{"compound": "rhombohedral Lu2Cr7N9", "space_group": "R-3, #148", "method": "DFT-HSE06", "total spin moment [μB/formula unit]": 0.00}
{"compound": "rhombohedral KLi5P2", "space_group": "R-3m, #166", "method": "DFT-r2SCAN", "total spin moment [μB/formula unit]": 0.00}
{"compound": "rhombohedral Mn2Cr3AlSe8", "space_group": "R-3m, #166", "method": "DFT (LDA)", "total spin moment [μB/formula unit]": 18.99}
{"compound": "In2GeS2", "space_group": "P-3m1", "method": "optB86b-vdW", "total spin moment [μB/formula unit]": 0.00}